First-principles data

Within phonons alone in PBEsol, with the spins held in order, at 300 K, Fe2Co3 (I4/mmm) is found to have a resistivity due to electron-phonon scattering at room temperature of 2.48 micro-ohm cm and a phonon-limited electron mean free path at room temperature of 60.5 nm. Within phonons alone in r²SCAN, at 300 K, intermetallic Cu4Zn3Al (Im-3m) (spin-orbit: if heavy) is found to have a resistivity due to electron-phonon scattering at room temperature of 4.74 micro-ohm cm and an electronic mean free path ℓ at room temperature from r²SCAN, with any spin–orbit coupling correction included of 20.0 nm.